Q: What does DFT-r2SCAN give for Be4FeSi (F-43m)?
A: The second-order elastic constant C44 is 159.0 GPa, the VRH Poisson's ratio is 0.142, the polycrystalline P-wave velocity is 10.15 km/s, the shear sound speed (polycrystalline) is 6.553 km/s and the Debye temperature from elastic wave velocities is 1063 K.

Q: What does DFT-r2SCAN give for CrRh2Al8 (Immm)?
A: The formation enthalpy is -0.54 eV/atom.

Q: What does r2SCAN+rVV10 give for Te₄I (022̄1) (R3̄m) (remark: perhaps lowered by a distortion)?
A: The surface energy per unit area is 0.23 J/m2.

Task: estimate the DFT-r2SCAN result for Rb₂SiP₄O₁₃ (P1̄).
Answer: principal EFG component Vzz at the Si site 0.80 ×10²¹ V/m² and asymmetry parameter of the electric field gradient at Si 0.63